DFT results

formula; symmetry; theory; single-crystal elastic constant C11 [GPa]; single-crystal elastic constant C12 [GPa]; single-crystal elastic constant C13 [GPa]; single-crystal elastic constant C33 [GPa]; single-crystal elastic constant C44 [GPa]; single-crystal elastic constant C14 [GPa]
CuMn3Cr8Se16 (copper manganese chromium selenide); #160; r2SCAN meta-GGA; 114; 58.0; 55.1; 116; 25.2; -3.6